First-principles data

Al₄AsBi₂Sb in P2/m; HSEsol; density of states within about 0.2 eV of the Fermi level: 0.367 states/eV per atom
F₆Hg₃Nb in P3̄1m; r2SCAN+rVV10; states at the Fermi level: 0.082 per eV per atom
C₁₈H₂₀CuN₂O₁₀S₂ in P1̄; r2SCAN+rVV10; electrons per atom (filled shells, C 2p): 2.5; band centre from the valence band top (filled shells, C 2p): -5.53 eV; electrons per atom (filled shells, O 2p): 4.7; band centre from the valence band top (filled shells, O 2p): -3.85 eV; electrons per atom (filled shells, S 3p): 2.7; band centre from the valence band top (filled shells, S 3p): -4.77 eV
C₁₀H₈AgClN₂ in C2/c, electron transport; HSE06 with spin–orbit coupling (remark: The electrons are so heavy that they may hop rather than move in bands, which the calculation assumes); Seebeck coefficient at 600 K (doping 1e+18 per cm³): -784 μV/K; Seebeck coefficient at 600 K (doping 1e+19 per cm³): -586 μV/K; Seebeck coefficient at 600 K (doping 1e+20 per cm³): -387 μV/K; Seebeck coefficient at 600 K (doping 1e+21 per cm³): -185 μV/K
O₈ScV₂Y in I4̄, (001) biaxial strain, ε = -1.5%; DFT (LDA); energy relative to the unstrained cell: 5.167 meV/atom; mean in-plane stress, positive in tension: -5.307 GPa
C₄Si₃Ti in Amm2, (001)-plane biaxial strain: +2%, cell clamped out of plane; M08-SO; calculated band gap: 4.90 eV
FeV3O8 in Cm; r2SCAN+U; electron mass (along b): 24 m_e; electron mass (at 13° from [101]): 30 m_e
Cd₂CuInS₄ in I4̄2m; r2SCAN with spin–orbit coupling (remark: The undoped crystal's own electrons and holes change the coefficient by 10 μV/K or more up to 10¹⁸ per cm³ at 600 K and up to 10¹⁹ at 900 K, and the second set's often at heavier doping and lower temperature too. Those values, of which some even have their sign reversed, hang on the gap, and on giving electrons and holes the same relaxation time. r2SCAN usually makes a gap too narrow. HSE06 gives these bands a gap of 1.47 eV); undoped conductivity over relaxation time (600 K): 0.020 ×10¹⁸ per Ω m s; undoped conductivity over relaxation time (900 K): 0.25 ×10¹⁸ per Ω m s